Within r2SCAN meta-GGA, CsKAu [Pnma] is found to have a calculated density of 4.72 g/cc, an atomization energy per atom of 1.87 eV/atom and a density of states at the Fermi energy of 0.782 per eV per atom.
intermetallic La6InGa [P4/mmm] was studied in PBEsol with the coupling to phonons, where its Sommerfeld coefficient equals 80.53 mJ/(mol K²).
The (100) surface of Nb2S5 (niobium sulfide) [C2] (film thickness 7.8 Å) was studied in r2SCAN meta-GGA, where its surface ionization energy equals 6.6 eV.
CuZnFe4O8 (copper zinc iron oxide) [Cm] was studied in r2SCAN+U, where its heat of formation equals -1.5 eV/atom.